polar orthorhombic HfO2 (space group Pca21), fluorine-magnesium pair (FO–MgHf) | DFT-r2SCAN (remark: the host may rearrange around F_O–Mg_Hf(+1); the host may rearrange around Mg_Hf(0)) | binding energy of the complex (positive if bound) for (F_{O}–Mg_{Hf})^• from F_{O}^• + Mg_{Hf}^×: 0.65 eV
Si-I, gold-lithium pair (Au_{Si}–Li_{i}) | DFT-HSE06 | binding energy of the complex (positive if bound) for (Au_{Si}–Li_{i})^• from Au_{Si}^× + Li_{i}^•: 0.29 eV | binding energy of the complex (positive if bound) for (Au_{Si}–Li_{i})^× from Au_{Si}′ + Li_{i}^•: 0.71 eV | binding energy of the complex (positive if bound) for (Au_{Si}–Li_{i})′ from Au_{Si}′ + Li_{i}^• + e⁻: 1.13 eV | binding energy of the complex (positive if bound) for (Au_{Si}–Li_{i})′′ from Au_{Si}′ + Li_{i}^• + 2 e⁻: 1.16 eV
α-quartz SiO2 (space group P3221), arsenic-boron pair (AsSi–BSi) | DFT-r2SCAN (remark: the host may rearrange around As_Si–B_Si(-2)) | binding energy of the complex (positive if bound) for (As_{Si}–B_{Si})′′ from As_{Si}′ + B_{Si}′: -0.53 eV
wurtzite BeO (space group P63mc), fluorine-hydrogen pair (F_{O}–H_{i}) | DFT-r2SCAN | binding energy of the complex (positive if bound) for (F_{O}–H_{i})^•• from F_{O}^• + H_{i}^•: -0.72 eV | binding energy of the complex (positive if bound) for (F_{O}–H_{i})^× from F_{O}^• + H_{i}′: 1.61 eV | binding energy of the complex (positive if bound) for (F_{O}–H_{i})′′ from F_{O}′ + H_{i}′: 0.18 eV
cassiterite (SnO2), aluminum-fluorine pair (AlSn–FO) | DFT-r2SCAN | binding energy of the complex (positive if bound) for (Al_{Sn}–F_{O})^× from Al_{Sn}′ + F_{O}^•: 0.79 eV
HfZrO4 (space group Pc), Al on Hf's site next to Y on Zr's site, an ordered alloy | DFT-HSE06 | binding energy of the complex (positive if bound) for Fermi level in the middle of the gap: -0.02 eV | binding energy of the complex (positive if bound) for Fermi level at the conduction band minimum: -0.02 eV
wurtzite AlN (space group P63mc), germanium-vacancy pair (GeAl–VAl) | DFT-HSE06 (remark: v_Al can rearrange into a lower defect) | binding energy of the complex (positive if bound) for (Ge_{Al}–V_{Al})^•• from Ge_{Al}^• + V_{Al}^•: -0.50 eV | binding energy of the complex (positive if bound) for (Ge_{Al}–V_{Al})^• from Ge_{Al}^• + V_{Al}^×: 0.26 eV | binding energy of the complex (positive if bound) for (Ge_{Al}–V_{Al})^× from Ge_{Al}^• + V_{Al}′: 0.89 eV | binding energy of the complex (positive if bound) for (Ge_{Al}–V_{Al})′ from Ge_{Al}^• + V_{Al}′′: 1.29 eV | binding energy of the complex (positive if bound) for (Ge_{Al}–V_{Al})′′ from Ge_{Al}^• + V_{Al}′′′: 1.74 eV
zincblende InP, vacancy-vacancy pair (VIn–VP) | DFT-r2SCAN (remark: v_In(0) can rearrange into a lower defect; the host may rearrange around v_In(0); v_In can rearrange into a lower defect) | binding energy of the complex (positive if bound) for (V_{In}–V_{P})^• from V_{In}^× + V_{P}^•: 1.87 eV
β-Si3N4 (space group P63/m), Al on Si's site next to Al on Si's site | PBE0 | binding energy of the complex (positive if bound) for (Al_{Si}–Al_{Si})^× from Al_{Si}^× + Al_{Si}^×: 0.21 eV | binding energy of the complex (positive if bound) for (Al_{Si}–Al_{Si})′ from Al_{Si}′ + Al_{Si}^×: 0.27 eV | binding energy of the complex (positive if bound) for (Al_{Si}–Al_{Si})′′ from Al_{Si}′ + Al_{Si}′: -0.74 eV
corundum (Al2O3), chlorine-chlorine pair (ClO–ClO) | PBE0 (remark: the host may rearrange around Cl_O(-1)) | binding energy of the complex (positive if bound) for (Cl_{O}–Cl_{O})^× from Cl_{O}′ + Cl_{O}^•: 1.53 eV
zircon-type HfSiO4, fluorine-vacancy pair (FO–VO) | DFT-HSE06 (remark: the host may rearrange around F_O(-1); some electrons of v_O(-3) may be the host's own) | binding energy of the complex (positive if bound) for Fermi level at the conduction band minimum: -0.63 eV
beta-Ga2O3, lithium-hydrogen pair (Li_{Ga}–H_{i}) | DFT-HSE06 | binding energy of the complex (positive if bound) for Fermi level in the middle of the gap: 1.42 eV | binding energy of the complex (positive if bound) for Fermi level at the conduction band minimum: 1.42 eV | binding energy of the complex (positive if bound) for neutral defects: 3.98 eV